Calculations on RuMo₂V₃ (#65) with r²SCAN yield a unit cell volume of 335.0 Å³ and a number of atoms in the cell of 24.

With r²SCAN+U, we obtain for W₂NiO₆ (#71) a volume of the conventional unit cell of 420.5 Å³ and a number of atoms in the cell of 36.